Experimentally, Ga0.6In0.4P (alloy, F-43m) has a band gap of 1.85 eV (approximate; 30-35 nm film made by In ion implantation of GaP(111) and annealing). With r2SCAN meta-GGA, we obtain for In2Ga3P5 in I-4m2 (on the lattice of In2Ga3As5) a calculated band gap of 0.79 eV.
With r2SCAN meta-GGA, we obtain for Rb3LaAc2O6 in C2/m a mean Bader basin volume (Rb) of 26.2 Å³, a mean Bader basin volume (La) of 19.7 Å³, a mean Bader basin volume (Ac) of 22.8 Å³ and a mean Bader basin volume (O) of 17.7 Å³.
With r²SCAN+rVV10, we obtain for Cs2Pm2ZrSe6 in C2/m an electron density of states mass of 0.86 m_e, an effective density of conduction states at 300 K of 2e+19 per cm³, a distance to the next conduction band of 0.26 eV, a hole mass of 0.74 m_e, a hole density of states mass of 1.6 m_e and an effective density of valence states at 300 K of 5.1e+19 per cm³.
With DFT (PBEsol), we obtain for Ti4AlGaO2 in P-6m2 (1 + 1 superlattice) a formation energy of -1.57 eV/atom.